{"formula": "cubic GaN, doped with 10^15.6 cm⁻³ Mg, grown at 1150 °C with anion share 1 and 10^−1 bar of hydrogen, annealed at 800 °C", "xc": "VASP (PBEsol with hybrid band edges)", "remark": "hydrogen from H2 or its compound with the anion, whichever gives it the lower chemical potential", "acceptor level measured from the valence-band edge [eV]": 0.127}
{"formula": "580 °C-grown CuInSe₂ + 30% CuGaSe₂ alloy (anion share 0.9, Cu share 0.2, Li dopant at 10^19 atoms/cm³)", "xc": "Our DFT code (r2SCAN)", "acceptor level measured from the valence-band edge [eV]": 0.0393}
{"formula": "sodium-doped SnS with a dopant concentration of 10^18.3 cm⁻³, grown at 350 °C and anion share 1", "xc": "HSE (33% exact exchange)", "acceptor level measured from the valence-band edge [eV]": 0.00140}